## TlHCO2 (space group Pnna), O vacancy
HSE06 results
charge-state transition level (2+/0) referenced to the VBM: 2.06 eV
charge-state transition level (2+/0) under the CBM: 2.35 eV
charge-state transition level (0/-) referenced to the VBM: 3.63 eV
charge-state transition level (0/-) under the CBM: 0.78 eV
charge-state transition level (-/2-) referenced to the VBM: 3.95 eV
charge-state transition level (-/2-) under the CBM: 0.46 eV